DFT results

r2SCAN, harmonic gives KAuO2 (space group Pmmm) a first phonon band gap edge ratio from r2SCAN (upper/lower, 1 when there is no gap) of 1.48, a DFT-r2SCAN zero point energy of 53.4 meV/atom and a vibrational contribution to the entropy at 298 K using the r²SCAN functional of 107.2 J/(mol K).

DFT (r2SCAN) predicts that La3Ga5HfO14 (space group P321) has an isochoric molar heat capacity at 50 K of 87 J/(mol K), an isochoric molar heat capacity at 100 K of 207 J/(mol K), an isochoric molar heat capacity at 200 K of 361 J/(mol K), an isochoric molar heat capacity at 298 K of 444 J/(mol K), an isochoric molar heat capacity at 600 K of 534 J/(mol K) and an isochoric molar heat capacity at 1000 K of 559 J/(mol K).

PBEsol+DMFT predicts that Hf$_3$NbCN$_3$ (space group P4/mmm) has a coefficient of the T-linear term in the electronic heat capacity of 6.304 mJ/(mol K²).

r2SCAN+rVV10, harmonic, at constant volume gives BaAg4Te3 (space group Cmcm) (element: Te) an isochoric heat capacity at 298 K from r2SCAN harmonic lattice dynamics of 196.8 J/(mol K).

DFT (r2SCAN) gives Y$_2$Rh$_4$GaGe$_3$ (space group P$\bar{4}$m2) an energy above hull (E$_{hull}$) of 24 meV/atom, a cohesive energy per atom of 5.37 eV/atom, an electronic DOS g(E$_F$) of 0.65 per eV per atom, a bare electronic specific heat coefficient γ of 15.3 mJ/(mol K²) and a density of 8.32 g/cm3.

r2SCAN+U gives CsMnGa$_2$(PO$_4$)$_3$·2H$_2$O (space group C2/c) an isochoric molar heat capacity at 50 K of 72 J/(mol K), an isochoric molar heat capacity at 100 K of 170 J/(mol K), an isochoric molar heat capacity at 200 K of 302 J/(mol K), an isochoric molar heat capacity at 298 K of 385 J/(mol K), an isochoric molar heat capacity at 600 K of 508 J/(mol K) and an isochoric molar heat capacity at 1000 K of 560 J/(mol K).

r2SCAN+U gives Ba$_2$Fe$_3$O$_8$ (space group P$\bar{1}$) an isochoric molar heat capacity at 50 K of 51 J/(mol K), an isochoric molar heat capacity at 100 K of 114 J/(mol K), an isochoric molar heat capacity at 200 K of 207 J/(mol K), an isochoric molar heat capacity at 298 K of 256 J/(mol K), an isochoric molar heat capacity at 600 K of 303 J/(mol K) and an isochoric molar heat capacity at 1000 K of 316 J/(mol K).

DFT (r2SCAN) gives Mn$_3$Pt (space group P6$_3$/mmc) an energy above hull (E$_{hull}$) of 24 meV/atom, a cohesive energy per atom of 4.30 eV/atom, an electronic DOS g(E$_F$) of 0.48 per eV per atom, a bare electronic specific heat coefficient γ of 4.52 mJ/(mol K²), a density of 10.27 g/cm3 and an E$_{form}$ (SOC) of -0.451 eV/atom.